Simulation summary

| crystal | theory | minimum interfacial distance [Å] | interface dipole barrier [eV] |
|---|---|---|---|
| I41md NbAs(103) on R-3m Ba3As2O8(01-12) | r2SCAN+rVV10 | 2.08 | 1.53 |